Calculated properties

Q: What does MEAM (force field) give for FeCo (space group Cmmm)?
A: The unit cell volume (12 atoms) is 136.7 Å³ and the volume per atom is 11.39 Å³.

Task: estimate the LDA result for Ti2C (dititanium carbide) (space group Cmcm).
Answer: unit cell volume (Z = 4) 149.9 Å³ and volume per atom 12.49 Å³

Task: estimate the r2SCAN+rVV10 result for SnPdAg2 (space group Pm).
Answer: unit cell volume (Z = 2) 140.1 Å³ and volume per atom 17.51 Å³

Task: estimate the PET-OMAD-S (machine-learned potential) result for IrCu3 (space group Pmmm).
Answer: cell volume V 48.74 Å³, number of formula units Z 1 and volume per atom 12.18 Å³

Q: What does GGA-PBEsol give for bcc tantalum?
A: The unit-cell volume is 35.40 Å³ and the number of atoms in the cell is 2.

Q: What does r²SCAN give for Gd6O(CO3)6(OH)4 (space group P3)?
A: The unit cell volume (39 atoms) is 406.4 Å³.

Task: estimate the GGA-PBEsol result for GaAl4N4As (space group I-4m2).
Answer: cell volume (Z = 2) 250.4 Å³ and volume per atom 12.52 Å³

Task: estimate the PET-OMat-S (machine-learned potential) result for GaCu2Zn4 (space group I4/mmm).
Answer: unit cell volume 214.6 Å³ and number of formula units Z 2

Q: What does r²SCAN give for Ir7Lu4Ge6 (space group Im-3m)?
A: The conventional cell volume (34 atoms) is 566.1 Å³.

Q: What does BEEF-vdW give for CuAsSe (space group Pnma)?
A: The conventional cell volume (12 atoms) is 274.4 Å³.

Task: estimate the r²SCAN result for SnMnLu (space group P4/nmm).
Answer: volume of the unit cell (6 atoms) 134.6 Å³

Task: estimate the AM05 result for TiRuAuPt (space group Pmmm).
Answer: volume of the unit cell 58.96 Å³ and number of formula units Z 1

Q: What does r2SCAN+rVV10 give for In8Se3 (space group R-3m)?
A: The unit cell volume (hexagonal axes, Z = 3) is 861.6 Å³.

Task: estimate the r²SCAN result for HfAg2SiO5 (space group P2_1/c).
Answer: cell volume 473.0 Å³ and number of atoms in the cell 36

Q: What does MACE-MPA-0 (machine-learned potential) give for Ga7P3As3Sb (space group R3m)?
A: The unit cell volume (hexagonal axes) is 974.1 Å³ and the number of formula units Z is 3.

Q: What does SevenNet-0 (machine-learned potential) give for AgLi3F4 (space group Im-3m)?
A: The conventional cell volume (16 atoms) is 173.4 Å³.

Q: What does HSE give for MgCd2ZnTe2S2 (space group Cmm2)?
A: The cell volume is 447.0 Å³ and the number of formula units Z is 2.

Task: estimate the MACE-MPA-0 (machine-learned potential) result for NiHf2 (space group Fm-3m).
Answer: conventional cell volume 239.0 Å³, number of atoms in the cell 12 and volume per atom 19.92 Å³

Q: What does r2SCAN+rVV10 give for RbSb4F13 (space group I4/m)?
A: The volume of the unit cell (36 atoms) is 569.5 Å³.

Q: What does r²SCAN give for SnAl5Ca4Sr (space group P-6m2)?
A: The unit cell volume is 287.9 Å³ and the number of atoms in the cell is 11.

Task: estimate the SevenNet-l3i5 (machine-learned potential) result for NiIr2Si6 (space group P-3m1).
Answer: volume of the conventional unit cell 134.7 Å³ and number of atoms in the cell 9

Q: What does PET-OMAD-S (machine-learned potential) give for ScZrV2P2 (space group I4mm)?
A: The volume of the conventional unit cell is 179.1 Å³ and the number of atoms in the cell is 12.

Q: What does r²SCAN give for CuZr4O2 (space group Cmcm)?
A: The unit-cell volume is 424.5 Å³, the number of atoms in the cell is 28 and the volume per atom is 15.16 Å³.

Q: What does r²SCAN give for tetragonal cadmium diphosphide?
A: The unit cell volume is 560.9 Å³ and the number of atoms in the cell is 24.

Q: What does MACE-MPA-0 (machine-learned potential) give for Ba2IBr3 (space group P-4m2)?
A: The unit cell volume (6 atoms) is 252.2 Å³.

Task: estimate the AM05 result for Tl3CuNb2Se12 (space group P21/c) (remark: it relaxed far from the starting structure).
Answer: cell volume (Z = 4) 1981 Å³

Q: What does r2SCAN+rVV10 give for Na2Rb3I5 (space group Immm)?
A: The unit cell volume is 804.3 Å³, the number of formula units Z is 2 and the volume per atom is 40.22 Å³.

Task: estimate the r2SCAN+rVV10 result for Ag2Se (silver selenide) (space group Pnma).
Answer: volume of the conventional unit cell (12 atoms) 239.2 Å³ and volume per atom 19.93 Å³

Task: estimate the r2SCAN+U result for NiV2O6 (space group P-1).
Answer: unit-cell volume (27 atoms) 293.5 Å³

Task: estimate the SevenNet-0 (machine-learned potential) result for Ba3Sb2P4 (space group C2/c) (remark: doubtful: it relaxed to a cell whose proportions differ from the given one's by over 8%).
Answer: volume of the conventional unit cell 1119 Å³ and number of atoms in the cell 36

Q: What does PBE+D3(BJ) give for AlB2Sb3 (space group P-6m2)?
A: The unit cell volume is 262.2 Å³ and the number of formula units Z is 2.

Q: What does PET-OMat-S (machine-learned potential) give for AlScYN3 (space group Cmmm)?
A: The unit cell volume is 287.4 Å³, the number of formula units Z is 4 and the volume per atom is 11.98 Å³.